When Ba2CaCo2O6 (R-3m, #166) is calculated with r2SCAN+U, the ab-plane hole mass is 1.5 m₀.

We ran r2SCAN on CaTi2O5 (C2, #5) and found that its effective mass of holes in the b direction is 2.3 m₀ and its mh at 2° to [001] is 21 m₀.

When Ce5Ta2O12 (C2/m, #12) is calculated with r2SCAN+U, the hole effective mass perpendicular to the ab plane is 46 m₀.

When Al2SnTe (I-42d) is calculated with r2SCAN+rVV10, the ab-plane hole mass is 0.47 m₀ and the c-axis hole mass mh,c is 0.54 m₀.

We ran r2SCAN+rVV10 on Na2CeN2 (P-3m1, #164) and found that its ab-plane hole mass is 1.4 m₀ and its c-axis hole mass mh,c is 3.2 m₀.

We ran r2SCAN on K2Zn2TeO6 (C2/m, #12) and found that its effective mass of holes in the b direction is 1.5 m₀, its hole mass 6° off the a-axis is 6.0 m₀ and its hole effective mass at 6° from the normal to the ab plane is 38 m₀.

When Li2CeBr6 (P-31m, #162) is calculated with r2SCAN+rVV10, the ab-plane hole mass is 4.0 m₀ and the c-axis hole mass mh,c is 2.0 m₀.

We ran r2SCAN on Dy2W3O12 (C2/c, #15) and found that its mh at 8° to [001] is 3.4 m₀, its effective mass of holes in the b direction is 4.1 m₀ and its mh* (8° from a*) is 11 m₀.

When KMgRuCl6 (P312, #149) is calculated with r2SCAN+rVV10, the ab-plane hole mass is 31 m₀ and the c-axis hole mass mh,c is 36 m₀.

We ran r2SCAN+rVV10 on Hf3TeCl7 (Cm) and found that its hole mass along an axis tilted 27° from [10−1] is 6.5 m₀, its hole mass along an axis tilted 7° from [101] is 7.4 m₀ and its effective mass of holes in the b direction is 15 m₀.

We ran r2SCAN+U+rVV10 on CrP5O15 (Pc, #7) and found that its effective mass of holes in the a direction is 2.5 m₀.

When K3Pr2TbSe6 (C2/m, #12) is calculated with r2SCAN+rVV10, the effective mass of holes in the b direction is 0.54 m₀, the effective mass of holes in the a direction is 0.55 m₀ and the hole effective mass perpendicular to the ab plane is 2.7 m₀.